amorphous Fe80B12Ge8 by r2SCAN (remark: a learned potential made the glass; this method failed its lab check) -> vibrational thermal conductivity at 300 K 0.91 W/(m K)